Simulation summary

r2SCAN+rVV10 shifted to the HSE06 gap predicts that SbNSe (P21/c) has a static refractive index n(0) of 2.46, an ε_inf of 6.05, a real part of the complex refractive index at 589 nm of 2.94, an optical birefringence (λ → ∞) of 0.428, a birefringence value (Δn) at λ = 589 nm of 0.941 and a direct absorption onset at α = 1 μm⁻¹ of 2.16 eV.